First-principles data

formula  space group  system  functional  remark  result
film of TaAs<sub>2</sub>(20-1) (C2/m) on LaMg(110) (Pm-3m)  -  -  r²SCAN+rVV10  -  work of separation 2.66 J/m²; shortest distance across 2.60 Å; contact potential 2.09 eV
PtSeS  R-3m  -  r²SCAN+rVV10  -  hole mass (in the ab plane) 0.84 m_e; hole mass (along c) 1.5 m_e
C2221 Y3TaO7(110) on Fm-3m PbS(111)  -  -  r²SCAN+rVV10  -  work of separation 0.40 J/m²; shortest distance across 2.52 Å; interface dipole 0.30 eV
Sc<sub>2</sub>TeS<sub>2</sub>  Immm  at a temperature of 600 K  r²SCAN+rVV10  -  cubic forces at classical thermal displacements percent of harmonic 25; four phonon percent of heat carrying phonons scattering 25; tunnelling percent of conductivity 8
Cs2NaPuCl6  I4/m  -  r²SCAN+U  -  sizes of spin moments (with spin-orbit coupling, Pu) 4.55 μB; net spin moment (with spin-orbit coupling) 4.86 μB per formula unit
MnPd<sub>6</sub>Ga<sub>2</sub>  C2/m  -  r²SCAN  -  states at the Fermi level per eV per atom of its element (Mn 3d) 0.19; states at the Fermi level per eV per atom of its element (Pd 4d) 0.36; states at the Fermi level per eV per atom of its element (Ga 4s) 0.091; states at the Fermi level per eV per atom of its element (Ga 4p) 0.46
C16H12Cd3N2O16  P-1  -  r²SCAN+rVV10  -  shear modulus 15.3 GPa; Young's modulus 39.6 GPa; Poisson ratio 0.30; density 2.79 g/cm³; hydrostatic bulk modulus 28.5 GPa; universal anisotropy index 3.6
MgCo4Al8  I4/mmm  -  r²SCAN  -  states at the Fermi level 0.43 per eV per atom
V<sub>6</sub>O<sub>5</sub>F<sub>19</sub>  P1  -  r²SCAN+U+rVV10  -  density 3.48 g/cm³
HfSiO<sub>4</sub>  I4<sub>1</sub>/amd  -  r²SCAN, Reuss's bound at 300 K  -  Reuss bulk modulus at 300 K by r2SCAN 228.3 GPa
Ba<sub>2</sub>Sb<sub>2</sub>As  Immm  -  r²SCAN+rVV10  -  interband ε2 (0.5 eV) 2.4; interband ε2 (0.75 eV) 8.3; interband ε2 (1 eV) 13; interband ε2 (1.25 eV) 13; interband ε2 (1.5 eV) 20; interband ε2 (2 eV) 13
Nb<sub>2</sub>Ru<sub>3</sub>Pd<sub>3</sub>  Pmmm  -  r²SCAN  -  nearest neighbours (Nb–Ru) 2.69 Å; nearest neighbours (Pd–Pd) 2.72 Å; nearest neighbours (Ru–Pd) 2.72 Å
K<sub>2</sub>CdH<sub>4</sub>  I4/mmm  -  LAK  -  mean electron mass 0.43 m_e
melt-quenched amorphous Ge<sub>21</sub>Sb<sub>23</sub>Te<sub>56</sub>  -  -  r²SCAN+rVV10  a learned potential made the glass; this method failed its lab check; its conductivities tend to be low  Allen-Feldman thermal conductivity (600 K) 0.166 W/(m K)
K<sub>2</sub>Tl<sub>2</sub>PtO<sub>6</sub>  C2/m  -  r²SCAN  -  field gradient Vzz (K) -3.55 ×10²¹ V/m²; field gradient's asymmetry (K) 0.15; quadrupole coupling size (K) 5.17 MHz; highest NQR line (K) 2.60 MHz; field gradient Vzz (Tl) 22.1 ×10²¹ V/m²; field gradient's asymmetry (Tl) 0.07
Sn5SiP6  Cm  -  r²SCAN+D3(BJ)  -  density of states within about 0.4 eV of the Fermi level 0.063 states/eV per atom; highest zone-centre vibration of the computed cell 438.2 cm⁻¹; energy of mixing from SiP and SnP in the R3m structure 19.81 meV/atom
AgGaGeSe<sub>4</sub>  I-4  (1 1 0) face, top layer half a layer of Se, then AgGaSe<sub>2</sub>, from the bulk band edges  HSE  -  surface electron affinity 4.74 eV
zinc-blende BN  -  vacant B site adjacent to a substitutional O impurity at the N site  r²SCAN  -  binding energy (positive if they attract) (O_N(+1) + v_B(0) → O_N–v_B(+1)) 1.19 eV; binding energy (positive if they attract) (O_N(+1) + v_B(-1) → O_N–v_B(0)) 2.77 eV; binding energy (positive if they attract) (O_N(+1) + v_B(-2) → O_N–v_B(-1)) 3.44 eV
CuVO3  Im-3  -3% biaxial strain in the (001) plane, other dimensions held  GGA-PBEsol  -  density of states within about 0.4 eV of the Fermi level 0.455 states/eV per atom; energy relative to the unstrained cell 35.30 meV/atom; mean in-plane stress, positive in tension -20.74 GPa
Sr<sub>2</sub>CuTiSe<sub>5</sub>  Cmc2<sub>1</sub>  -  r²SCAN  -  mean Bader basin volume (Sr) 18.8 Å³; mean Bader basin volume (Cu) 13.9 Å³; mean Bader basin volume (Ti) 10.2 Å³; mean Bader basin volume (Se) 31.5 Å³
V<sub>2</sub>Se<sub>3</sub>  C2/c  -  r²SCAN with spin–orbit coupling  -  spin magnetisation 0.47 T
Mg<sub>4</sub>Ag<sub>3</sub>Al  P4/mmm  -  r²SCAN  -  reflectance (450 nm) 81 %; reflectance (550 nm) 85 %; reflectance (633 nm) 83 %; reflectance (650 nm) 82 %
melt-quenched amorphous O<sub>0.4545</sub>Hf<sub>0.1818</sub>Si<sub>0.1818</sub>N<sub>0.1818</sub>  -  substitutional Ru impurity at the Hf site  HSE  this method missed its lab check in oxides; a learned potential made the glass  standard deviation over sites of the vertical level above valence band (charge +1 to 0) 0.30 eV; standard deviation over sites of the vertical level above valence band (charge 0 to -1) 0.41 eV; standard deviation over sites of the vertical level above valence band (charge -1 to 0) 0.31 eV; standard deviation over sites of the vertical level above valence band (charge -1 to -2) 0.21 eV; standard deviation over sites of the vertical level above valence band (charge -2 to -1) 0.50 eV
GdSF  P4/nmm  substitutional As impurity at the S site, substitution level 1/8  HSE  -  calculated gap between filled and empty levels 0.735 eV; net spin moment of the cell 57 μB; largest spin moment on one atom 6.914 μB
Ho<sub>2</sub>GeI<sub>2</sub>  R-3m  -  r²SCAN+rVV10 shifted to the HSE06 gap  -  refractive index at 589 nm (across c) 2.77; refractive index at 589 nm (along c) 3.24
Co5Si  C2/m  -  r²SCAN  -  nearest neighbours (Co–Si) 2.37 Å; nearest neighbours (Co–Co) 2.40 Å
ordered Hf<sub>0.5</sub>Zr<sub>0.5</sub>Bi<sub>2</sub>  I422  -  r²SCAN+rVV10  -  unscreened plasma energy of free electrons 2.26 eV; least unscreened plasma energy over polarisations 2.00 eV; lowest plasmon 16.81 eV; sunlight absorbed by an opaque piece 43 %; daylight through a 10 nm film 14 %; width of hyperbolic range 0.00 eV
NaBeScTe<sub>3</sub>  Cmcm  -  r²SCAN+rVV10  -  field gradient Vzz (Na) -0.26 ×10²¹ V/m²; field gradient's asymmetry (Na) 0.03; quadrupole coupling size (Na) 0.649 MHz; highest NQR line (Na) 0.325 MHz; field gradient Vzz (Be) 0.173 ×10²¹ V/m²; field gradient's asymmetry (Be) 0.82
Na<sub>2</sub>Ba<sub>6</sub>Mn<sub>2</sub>Ta<sub>2</sub>O<sub>17</sub>  P-3m1  -  r²SCAN+U  -  electrons per atom (filled shells, O 2p) 5.1; band centre from the valence band top (filled shells, O 2p) -2.27 eV
CaPd<sub>3</sub>Bi<sub>3</sub>  C2/m  -  r²SCAN  -  nearest neighbours (Pd–Bi) 2.78 Å; nearest neighbours (Ca–Pd) 2.83 Å
Pd3Si  Pnma  at 600 K  r²SCAN  metallic, and in good metals electrons carry most of the heat; by r2SCAN, their part is 30 W/(m K) at 300 K; the lattice part leaves out scattering by electrons, so may be too high  lattice thermal conductivity 1.4 W/(m K); isotopically pure lattice thermal conductivity 1.4 W/(m K); lattice thermal conductivity in 100 nm grains 1.3 W/(m K); lattice thermal diffusivity 0.50 mm²/s; isochoric heat capacity 2.80 MJ/(m³ K); heat capacity weighted anharmonic linewidth percent of frequency 4.3
L12-ordered CoPt<sub>3</sub>  -  +1.5% [110] uniaxial strain  PBEsol+DMFT  -  largest lasting moment of a d shell in the paramagnet 1.764 μB; largest instantaneous moment of a d shell 1.978 μB